Calculated properties

HfCo3B2 in P6/mmm, no. 191 by r2SCAN -> cell volume 60.16 Å³, number of formula units Z 1
Ca2Cu2Sn in Cmmm by PET-OMat-S (machine-learned potential) (remark: doubtful: it relaxed to a cell whose proportions differ from the given one's by over 8%) -> cell volume 221.4 Å³, number of atoms in the cell 10, volume per atom 22.14 Å³
HfNb2Te9 in P21/m by optB86b-vdW -> cell volume 662.9 Å³, number of formula units Z 2, volume per atom 27.62 Å³
BaNiRhP2 in I-4m2, no. 119 by MS-B86bl -> cell volume 193.0 Å³, number of atoms in the cell 10
LuTi2B4C in R-3m by r2SCAN -> cell volume (hexagonal axes, Z = 3) 236.2 Å³
Al4CO4 in Cmc21 by PBEsol -> cell volume (Z = 4) 449.4 Å³
Zn2TeS in Cm, no. 8 by r2SCAN -> cell volume 380.0 Å³, number of atoms in the cell 16
BiSnCl5 in Pca21 by r²SCAN+rVV10 -> cell volume (Z = 4) 741.7 Å³
Pt2Sn3 in P6_3/mmc, no. 194 by r2SCAN -> cell volume 216.0 Å³, number of formula units Z 2
wolframite-type ScTaO4 in P2/c, no. 13 by MACE-MPA-0+D3(BJ) (machine-learned potential) -> cell volume (12 atoms) 141.1 Å³, volume per atom 11.76 Å³
Si5Ge3Sn2 in R3m, no. 160 by PBEsol -> cell volume (hexagonal axes) 704.6 Å³, number of formula units Z 3, volume per atom 23.49 Å³
KLiSe in P4/nmm, no. 129 by r2SCAN -> cell volume (6 atoms) 146.2 Å³, volume per atom 24.37 Å³
ScNi3B2 in P6/mmm, no. 191 by PBE -> cell volume (6 atoms) 63.18 Å³, volume per atom 10.53 Å³
rock-salt LaN in Fm-3m by PBE -> cell volume 149.4 Å³, number of atoms in the cell 8
Li7NbO6 in R3, no. 146 by PET-OMat-S+D3(BJ) (machine-learned potential) -> cell volume (hexagonal axes, Z = 3) 381.3 Å³, volume per atom 9.078 Å³
CdSe in R3m, no. 160 by PBEsol -> cell volume (hexagonal axes, Z = 12) 678.0 Å³